Computed values

Formula & Space group & System & Theory & Remark & Result \\
\hline
Y$_3$Au$_2$ & P4/mbm, No. 127 & - & r²SCAN & - & DOS(E$_F$) (with SOC) 1.04 per eV per atom \\
pyrochlore praseodymium zirconate & - & 300 K & r²SCAN & - & percentage ratio of third-order to harmonic forces under classical thermal sampling 14; 100 × τ$_{4ph}$⁻¹/τ$_{total}$⁻¹ for heat-carrying modes 15; Wigner coherence term as a percentage of total κ$_L$ 30 \\
Zr3Pd2Ni2Bi2As2 & Pm & - & GGA-PBEsol & - & theoretical band gap E$_g$ 0.00 eV \\
amorphous titanium tellurium oxide (Ti/(Ti+Te) = 0.1) & - & - & r2SCAN+rVV10 & a learned potential made the glass & mass density 5.30 g/cm³ \\